At the r2SCAN + spin-orbit coupling level, RbSb2Se4 in P-1 (remark: The undoped crystal's own electrons and holes change the coefficient by 10 μV/K or more up to 10¹⁸ per cm³ at 900 K, and the second set's often at heavier doping and lower temperature too. Those values hang on the gap, and on giving electrons and holes the same relaxation time. r2SCAN usually makes a gap too narrow. HSE06 gives these bands a gap of 1.56 eV) shows a Seebeck coefficient S (undoped, DOS scattering, 600 K) of 56 μV K⁻¹.